{"compound": "tetragonal AcHMgSn", "space_group": "#129", "method": "r2SCAN+rVV10", "total magnetic moment [μB/formula unit]": 0.00}
{"compound": "La2C3", "space_group": "I-43d", "method": "r²SCAN", "magnetic moment [μB per formula unit]": 0.00}
{"compound": "Ti3Se4", "space_group": "P63/m", "method": "r²SCAN", "net magnetisation [μB per formula unit]": 0.04}
{"compound": "triclinic F3SnTl", "space_group": "#1", "method": "r2SCAN+rVV10", "net magnetic moment [μB per formula unit]": 0.00}
{"compound": "orthorhombic CoPd5", "space_group": "#65", "method": "GGA-PBEsol", "net moment per formula unit [μB]": 3.68}
{"compound": "tetragonal Cu2Te4W", "space_group": "#121", "method": "r2SCAN+rVV10", "total magnetic moment [μB per formula unit]": 0.00}
{"compound": "monoclinic NaNiO4Ru", "space_group": "#13", "method": "r2SCAN+U", "magnetic moment [μB per formula unit]": 0.00}
{"compound": "CaCd2Sb2", "space_group": "P-3m1", "method": "r2SCAN+rVV10", "total spin moment per formula unit [μB]": 0.00}
{"compound": "Cs2VP4O13", "space_group": "I4mm", "method": "r2SCAN+U", "remark": "the magnetic order is undecided", "magnetic moment [μB/formula unit]": 1.0}
{"compound": "2Ha-tantalum diselenide", "method": "rev-vdW-DF2", "net magnetic moment [μB/formula unit]": 0.00}
{"compound": "CoRh4Ge2", "space_group": "P4/mmm", "method": "r²SCAN", "remark": "the magnetic order is undecided", "net moment per formula unit [μB]": 0.00}
{"compound": "hexagonal Ge2Rh3Sn", "space_group": "#191", "method": "LDA", "total spin moment [μB per formula unit]": 0.00}
{"compound": "monoclinic B2MnO6Pb2", "space_group": "#14", "method": "r²SCAN", "net moment per formula unit [μB]": 0.00}
{"compound": "Fe5Ag2Pt2Ni", "space_group": "Pmm2", "method": "r²SCAN", "remark": "another spin order may be lower", "magnetic moment per formula unit [μB]": 16.55}
{"compound": "triclinic CuMn2O8P2", "space_group": "#2", "method": "r2SCAN+U", "net moment [μB/formula unit]": 9.00}
{"compound": "orthorhombic Al4Co5CuTiW", "space_group": "#47", "method": "optPBE-vdW", "remark": "another spin order may be lower", "total spin moment [μB/formula unit]": 1.60}